{"compound": "Ga₂AsSb", "space_group": "#156", "method": "PBEsol", "volume of the unit cell [Å³]": 102.5, "number of formula units Z": 1}
{"compound": "Ru₃MoTi₄", "space_group": "#123", "method": "PBEsol", "volume of the unit cell [Å³]": 115.2, "number of formula units Z": 1}
{"compound": "Pd7Cd", "space_group": "Fm-3m", "method": "r2SCAN", "volume of the unit cell (Z = 4) [Å³]": 491.4, "volume per atom [Å³]": 15.36}
{"compound": "CuAu-type PtNi", "method": "SCAN", "volume of the unit cell (2 atoms) [Å³]": 25.48}
{"compound": "VCuF₆", "space_group": "#148", "method": "TM", "volume of the unit cell (hexagonal axes, Z = 3) [Å³]": 274.3}
{"compound": "TiAgNaCl₆", "space_group": "#149", "method": "r²SCAN+rVV10", "volume of the unit cell [Å³]": 216.8, "number of formula units Z": 1}
{"compound": "Ge₃Si₄C₃", "space_group": "#8", "method": "GFN1-xTB (tight binding)", "volume of the unit cell [Å³]": 310.1, "number of formula units Z": 2, "volume per atom [Å³]": 15.50}
{"compound": "Hf3N4", "space_group": "Cm", "method": "PBE", "volume of the unit cell (28 atoms) [Å³]": 514.1, "volume per atom [Å³]": 18.36}